DFT results

* BaZrSe3 (barium zirconium selenide) (Pnma): r2SCAN+rVV10 per-atom electron population of the occupied Ba(5p) states 6.0, barycentre of the filled part of the Ba 5p band referenced to the valence band edge E_v -12.30 eV, per-atom electron population of the occupied Zr(4d) states 2.7, per-atom electron population of the occupied Se(4p) states 4.9, barycentre of the filled part of the Se 4p band referenced to the valence band edge E_v -1.94 eV
* Ba2CmReO6 (Fm-3m): r2SCAN meta-GGA per-atom electron population of the occupied Ba(5p) states 5.9, occupied Ba 5p band center relative to the Fermi level -13.45 eV, Cm 6d PDOS per atom integrated over occupied states 1.3, occupied Cm 6d band center relative to the Fermi level -4.81 eV, Cm 5f PDOS per atom integrated over occupied states 7.2, occupied Cm 5f band center relative to the Fermi level -2.08 eV
* SrAu2In (R-3m): r2SCAN meta-GGA per-atom electron population of the occupied Au(5d) states 9.7, occupied Au 5d band center relative to the Fermi level -4.69 eV, per-atom electron population of the occupied In(5s) states 1.5, occupied In 5s band center relative to the Fermi level -5.80 eV, per-atom electron population of the occupied In(5p) states 2.7, occupied In 5p band center relative to the Fermi level -2.88 eV
* LaRhCuSn2 (P4/nmm): r2SCAN meta-GGA per-atom electron population of the occupied La(5d) states 2.1, occupied La 5d band center relative to the Fermi level -2.40 eV, per-atom electron population of the occupied La(4f) states 0.2, occupied La 4f band center relative to the Fermi level -1.76 eV, per-atom electron population of the occupied Rh(4d) states 8.4, occupied Rh 4d band center relative to the Fermi level -2.54 eV
* Ba2AgIn2 (C2/m): r2SCAN meta-GGA per-atom electron population of the occupied Ba(5p) states 6.0, occupied Ba 5p band center relative to the Fermi level -14.21 eV, per-atom electron population of the occupied Ag(4d) states 9.8, occupied Ag 4d band center relative to the Fermi level -4.95 eV, per-atom electron population of the occupied In(5s) states 1.4, occupied In 5s band center relative to the Fermi level -5.29 eV
* Hf2Ni2Al (Cmmm): r2SCAN meta-GGA per-atom electron population of the occupied Hf(5d) states 3.1, occupied Hf 5d band center relative to the Fermi level -2.54 eV, per-atom electron population of the occupied Ni(3d) states 8.8, occupied Ni 3d band center relative to the Fermi level -2.48 eV, per-atom electron population of the occupied Al(3p) states 2.5, occupied Al 3p band center relative to the Fermi level -2.80 eV
* Hf2Co3Ga4 (Fmmm): r2SCAN meta-GGA per-atom electron population of the occupied Ga(4p) states 2.3, occupied Ga 4p band center relative to the Fermi level -3.70 eV
* LaPd4B (P6/mmm): r2SCAN meta-GGA per-atom electron population of the occupied B(2p) states 2.3, occupied B 2p band center relative to the Fermi level -4.60 eV
* Sc8AgTe3 (Pm): r2SCAN meta-GGA per-atom electron population of the occupied Te(5p) states 4.6, occupied Te 5p band center relative to the Fermi level -4.41 eV
* Cs2Rb2BeAs2 (R-3m): r2SCAN+rVV10 per-atom electron population of the occupied As(4p) states 4.4, barycentre of the filled part of the As 4p band referenced to the valence band edge E_v -0.91 eV
* Y8RuGa2 (C2/m): r2SCAN meta-GGA per-atom electron population of the occupied Y(4d) states 2.0, occupied Y 4d band center relative to the Fermi level -1.39 eV, per-atom electron population of the occupied Ru(4d) states 7.5, occupied Ru 4d band center relative to the Fermi level -1.97 eV, per-atom electron population of the occupied Ga(4s) states 1.2, occupied Ga 4s band center relative to the Fermi level -6.36 eV
* TlCrPuO6 (P-31c): r2SCAN+U per-atom electron population of the occupied Pu(6d) states 1.5, barycentre of the filled part of the Pu 6d band referenced to the valence band edge E_v -4.32 eV, per-atom electron population of the occupied Pu(5f) states 4.7, barycentre of the filled part of the Pu 5f band referenced to the valence band edge E_v -2.30 eV, per-atom electron population of the occupied O(2p) states 4.7, barycentre of the filled part of the O 2p band referenced to the valence band edge E_v -3.25 eV
* C18H24O2 (P-1): r2SCAN+rVV10 per-atom electron population of the occupied C(2p) states 2.9, barycentre of the filled part of the C 2p band referenced to the valence band edge E_v -5.24 eV, per-atom electron population of the occupied H(1s) states 0.7, barycentre of the filled part of the H 1s band referenced to the valence band edge E_v -5.59 eV, per-atom electron population of the occupied O(2p) states 4.3, barycentre of the filled part of the O 2p band referenced to the valence band edge E_v -5.11 eV
* Pr(HF)(BF4)2F (P21/m): r2SCAN meta-GGA per-atom electron population of the occupied Pr(5d) states 0.9, barycentre of the filled part of the Pr 5d band referenced to the valence band edge E_v -2.77 eV, per-atom electron population of the occupied B(2p) states 0.8, barycentre of the filled part of the B 2p band referenced to the valence band edge E_v -4.63 eV, per-atom electron population of the occupied H(1s) states 0.3, barycentre of the filled part of the H 1s band referenced to the valence band edge E_v -5.86 eV
* C4H12F2Ga2N2O8P2 (P-1): r2SCAN+rVV10 per-atom electron population of the occupied O(2p) states 5.0, barycentre of the filled part of the O 2p band referenced to the valence band edge E_v -2.57 eV, per-atom electron population of the occupied F(2p) states 5.6, barycentre of the filled part of the F 2p band referenced to the valence band edge E_v -2.24 eV
* Zr4NbAl3 (P4/mmm): r2SCAN meta-GGA per-atom electron population of the occupied Zr(4d) states 3.1, occupied Zr 4d band center relative to the Fermi level -1.83 eV, per-atom electron population of the occupied Nb(4d) states 4.4, occupied Nb 4d band center relative to the Fermi level -1.43 eV, per-atom electron population of the occupied Al(3p) states 2.3, occupied Al 3p band center relative to the Fermi level -2.51 eV
* La2MnPt3Ga4 (P-4m2): r2SCAN meta-GGA per-atom electron population of the occupied Pt(5d) states 8.9, occupied Pt 5d band center relative to the Fermi level -3.55 eV, per-atom electron population of the occupied Ga(4s) states 1.2, occupied Ga 4s band center relative to the Fermi level -6.63 eV, per-atom electron population of the occupied Ga(4p) states 2.2, occupied Ga 4p band center relative to the Fermi level -2.90 eV
* MgCoAl3 (Pnma): r2SCAN meta-GGA per-atom electron population of the occupied Co(3d) states 8.2, occupied Co 3d band center relative to the Fermi level -1.67 eV, per-atom electron population of the occupied Al(3p) states 2.4, occupied Al 3p band center relative to the Fermi level -3.59 eV
* Sc2Mn12GaGe11 (P-6m2): r2SCAN meta-GGA per-atom electron population of the occupied Sc(3d) states 2.0, occupied Sc 3d band center relative to the Fermi level -2.14 eV, per-atom electron population of the occupied Mn(3d) states 5.9, occupied Mn 3d band center relative to the Fermi level -2.02 eV, per-atom electron population of the occupied Ga(4s) states 1.3, occupied Ga 4s band center relative to the Fermi level -6.31 eV
* BaAl4O7 (Pmn21): r2SCAN meta-GGA per-atom electron population of the occupied Ba(5p) states 5.9, barycentre of the filled part of the Ba 5p band referenced to the valence band edge E_v -10.37 eV, per-atom electron population of the occupied Al(3p) states 0.7, barycentre of the filled part of the Al 3p band referenced to the valence band edge E_v -3.03 eV, per-atom electron population of the occupied O(2p) states 5.2, barycentre of the filled part of the O 2p band referenced to the valence band edge E_v -2.00 eV
* Co2GaAl (Fm-3m): r2SCAN meta-GGA per-atom electron population of the occupied Al(3p) states 2.3, occupied Al 3p band center relative to the Fermi level -4.75 eV
* MnIn4SnS8 (R3m): r2SCAN meta-GGA per-atom electron population of the occupied Mn(3d) states 5.3, occupied Mn 3d band center relative to the Fermi level -3.66 eV, per-atom electron population of the occupied In(5s) states 0.9, occupied In 5s band center relative to the Fermi level -7.33 eV, per-atom electron population of the occupied In(5p) states 1.5, per-atom electron population of the occupied Sn(5s) states 1.7
* Ti2Ni9Sn (P4/mmm): r2SCAN meta-GGA per-atom electron population of the occupied Ti(3d) states 2.9, occupied Ti 3d band center relative to the Fermi level -2.83 eV, per-atom electron population of the occupied Ni(3d) states 8.9, occupied Ni 3d band center relative to the Fermi level -2.11 eV, per-atom electron population of the occupied Sn(5s) states 1.5, occupied Sn 5s band center relative to the Fermi level -8.76 eV
* Pt6Cu2In (P42/mnm): r2SCAN meta-GGA per-atom electron population of the occupied In(5p) states 2.3, occupied In 5p band center relative to the Fermi level -4.61 eV
* AgMoO3F (P21/m): r2SCAN meta-GGA per-atom electron population of the occupied F(2p) states 5.6, barycentre of the filled part of the F 2p band referenced to the valence band edge E_v -3.89 eV
* AcPdTeO6 (P-31c): r2SCAN meta-GGA per-atom electron population of the occupied Pd(4d) states 8.2, barycentre of the filled part of the Pd 4d band referenced to the valence band edge E_v -3.44 eV, per-atom electron population of the occupied Ac(6d) states 0.9, barycentre of the filled part of the Ac 6d band referenced to the valence band edge E_v -4.40 eV, per-atom electron population of the occupied Ac(5f) states 0.4, barycentre of the filled part of the Ac 5f band referenced to the valence band edge E_v -3.73 eV
* CsLi2LaI6 (R-3): r2SCAN+rVV10 per-atom electron population of the occupied Cs(5p) states 6.0, barycentre of the filled part of the Cs 5p band referenced to the valence band edge E_v -7.31 eV, per-atom electron population of the occupied La(5d) states 1.7, per-atom electron population of the occupied La(4f) states 0.2, barycentre of the filled part of the La 4f band referenced to the valence band edge E_v -0.64 eV, per-atom electron population of the occupied I(5p) states 5.5
* Ba7Ti(BO3)6 (R-3): r2SCAN meta-GGA per-atom electron population of the occupied Ba(5p) states 5.9, barycentre of the filled part of the Ba 5p band referenced to the valence band edge E_v -10.45 eV, per-atom electron population of the occupied Ti(3d) states 2.0, barycentre of the filled part of the Ti 3d band referenced to the valence band edge E_v -3.82 eV, per-atom electron population of the occupied B(2p) states 1.1, barycentre of the filled part of the B 2p band referenced to the valence band edge E_v -3.90 eV
* La8CoNiIr2 (Cmmm): r2SCAN meta-GGA per-atom electron population of the occupied Ni(3d) states 8.8, occupied Ni 3d band center relative to the Fermi level -2.30 eV, per-atom electron population of the occupied Ir(5d) states 7.9, occupied Ir 5d band center relative to the Fermi level -3.02 eV
* Sc8As3SeS4 (R-3m): r2SCAN meta-GGA per-atom electron population of the occupied Sc(3d) states 1.9, occupied Sc 3d band center relative to the Fermi level -3.44 eV, per-atom electron population of the occupied As(4s) states 1.6, occupied As 4s band center relative to the Fermi level -11.67 eV, per-atom electron population of the occupied As(4p) states 4.1, occupied As 4p band center relative to the Fermi level -3.45 eV
* CuNbTe2 (P21/m): r2SCAN meta-GGA per-atom electron population of the occupied Te(5p) states 4.3, occupied Te 5p band center relative to the Fermi level -3.57 eV
* C2H7O8P2Yb (P-1): r2SCAN+rVV10 per-atom electron population of the occupied Yb(5d) states 1.2, barycentre of the filled part of the Yb 5d band referenced to the valence band edge E_v -3.88 eV, per-atom electron population of the occupied Yb(4f) states 13, barycentre of the filled part of the Yb 4f band referenced to the valence band edge E_v -1.50 eV, per-atom electron population of the occupied H(1s) states 0.5, barycentre of the filled part of the H 1s band referenced to the valence band edge E_v -5.72 eV